Computed values

formula & symmetry & system & theory & remark & result \\
\hline
Ni$_{2}$TlS$_{3}$ & No. 164 & - & r2SCAN & - & electron effective mass m* 0.53 m_e \\
Cu$_{2}$NdPrO$_{2}$S$_{2}$ & No. 99 & - & r2SCAN & 4f levels left out & energy above the convex hull 8 meV/atom; theoretical density 6.41 g/cm³ \\
Mg3Zn3S4Se2 & Cm & Al substituting for Zn (site 1 of 3), 11.1% Al & r2SCAN & - & unit-cell parameter a 14.60 Å; length of lattice vector b 4.037 Å; cell length c 9.416 Å; average bond length at the dopant site (4 nearest neighbors) 2.343 Å; atomic volume change ΔΩ/Ω$_{0}$ 0.732 % \\
Cu3(AsO4)2 & P-1 & (001) surface, ending in 2 O over Cu, from the bulk band edges & r2SCAN & - & E$_{vac}$ − E$_{CBM}$ 5.56 eV \\
HfCs$_{2}$F$_{6}$ & No. 164 & Ba$_{Cs}$ defect, in the growth regime where the defect forms most readily & r2SCAN with HSE06 band edges & further charges may be stable & formation energy at the VBM for charge state +1 -6.51 eV; formation energy at the VBM for charge state -1 11.11 eV \\
TiZr$_{2}$Se$_{6}$ & No. 12 & - & r2SCAN with spin–orbit coupling & The undoped crystal's own electrons and holes change the coefficient by 10 μV/K or more up to 10¹⁹ per cm³ at 300 K, up to 10²⁰ at 600 K and up to 10²⁰ at 900 K, and the second set's often at heavier doping and lower temperature too. Those values hang on the gap, and on giving electrons and holes the same relaxation time. r2SCAN usually makes a gap too narrow. HSE06 gives these bands a gap of 0.47 eV & lowest principal conductivity over scattering time at 300 K without doping 0.12 ×10¹⁸ per Ω m s; lowest principal conductivity over scattering time at 600 K without doping 1.5 ×10¹⁸ per Ω m s; lowest principal conductivity over scattering time at 900 K without doping 4.3 ×10¹⁸ per Ω m s \\
CaBa$_{2}$C$_{6}$O$_{6}$N$_{6}$ & No. 148 & N$_{O}$ defect, host decomposition products as atomic reservoirs & r2SCAN with HSE06 band edges & - & formation energy at the VBM for charge state 0 1.64 eV; formation energy at the VBM for charge state -1 4.54 eV \\
Cu$_{2}$PdRhSc$_{4}$ & No. 166 & - & r2SCAN & - & occupation n_3d per Cu atom 9.7; Cu 3d-band center vs. E$_{F}$ (occupied states) -3.35 eV \\
YRhIn & Pnma & - & r2SCAN & - & principal component of the electric field gradient at the yttrium site 3.71 ×10²¹ V/m²; (V$_{xx}$ − V$_{yy}$)/V$_{zz}$ at the Y site 0.10; principal component of the electric field gradient at the rhodium site 8.76 ×10²¹ V/m²; (V$_{xx}$ − V$_{yy}$)/V$_{zz}$ at the Rh site 0.54; principal component of the electric field gradient at the indium site -10.2 ×10²¹ V/m²; (V$_{xx}$ − V$_{yy}$)/V$_{zz}$ at the In site 0.30 \\
Ba$_{5}$Sb$_{9}$ & No. 43 & - & r2SCAN+rVV10 & - & mean Bader atomic volume of barium 30.1 Å^3; mean Bader atomic volume of antimony 41.8 Å^3 \\
ReMo$_{3}$S$_{6}$Te$_{2}$ & No. 44 & - & rev-vdW-DF2 & - & atomic volume 19.5 A^3/atom \\
RhMg$_{2}$Si & No. 194 & - & r2SCAN & - & free-carrier plasma energy without interband screening 5.21 eV; smallest eigenvalue of the unscreened plasma frequency tensor 1.13 eV; lowest plasmon frequency 16.67 eV; solar energy absorption of an opaque layer 43 %; spectral width of the indefinite-permittivity range 0.38 eV \\
Ti$_{2}$HfS & No. 63 & - & r2SCAN & metallic, and in good metals electrons carry most of the heat & Pugh's ratio B/G 1.71; speed of sound (longitudinal) 5.82 km/s; speed of sound (transverse waves) 3.34 km/s; v$_{m}$ 3.71 km/s; Θ$_{D}$ 437 K; minimum lattice thermal conductivity 1.1 W/(m K) \\
Pbcn W2C(010) on R-3m CaCN2(01-12) & - & - & r2SCAN+rVV10 with HSE06 band edges & this method failed a lab check: a barrier's change between two metals on one substrate & electron injection barrier 2.12 eV; hole injection barrier 2.74 eV \\
MnP-type PdSi & - & (011) surface, terminated by Si over Pd & r2SCAN & - & electron work function 4.80 eV \\
BiNS$_{2}$F$_{6}$ & No. 65 & [100], [010] shear strain component = +0.75% & G0W0+BSE & - & E$_{b}$ (lowest direct exciton) 3.057 eV; energy of the first bright exciton 4.534 eV \\